DFT results

intermetallic NbIr3 in Pm-3m was studied in OFR2, where its unit cell volume (4 atoms) equals 58.79 Å³.
Within r²SCAN, magnesium rhodium phosphide (Mg4Rh3P) in Im-3m is found to have a volume of the unit cell of 240.0 Å³ and a number of formula units Z of 2.
IrTeF in P3m1 was studied in rev-vdW-DF2, where its unit cell volume equals 55.93 Å³ and its number of atoms in the cell equals 3.
Within PBE, NiAs-type BiNi in P6_3/mmc is found to have a unit-cell volume (4 atoms) of 79.57 Å³.
Within r²SCAN+U, V3OF5 in Pmn2_1 is found to have a unit cell volume of 214.0 Å³ and a number of formula units Z of 2.
Within r²SCAN, Ca5Sn2 in Cccm is found to have a unit cell volume (28 atoms) of 910.6 Å³ and a volume per atom of 32.52 Å³.
intermetallic Co3NiCu3In in P-6m2 was studied in PBEsol, where its unit cell volume (Z = 1) equals 95.62 Å³ and its volume per atom equals 11.95 Å³.
MnP-type NiSi in Pnma was studied in PET-OMAD-S (machine-learned potential), where its cell volume V (8 atoms) equals 94.61 Å³.
K2TlAlO4 in I-4 was studied in r²SCAN, where its unit-cell volume equals 263.5 Å³ and its number of atoms in the cell equals 16.
Within PET-MAD-S 1.6 (machine-learned potential), hafnium disilicide in Fm-3m is found to have a unit cell volume (12 atoms) of 245.7 Å³.
Within MS2, bismuth oxyselenide in I4/mmm is found to have a cell volume (10 atoms) of 182.8 Å³.
Within PBEsol, In4B2P3As3 in Cm is found to have a cell volume V (24 atoms) of 507.5 Å³ and a volume per atom of 21.15 Å³.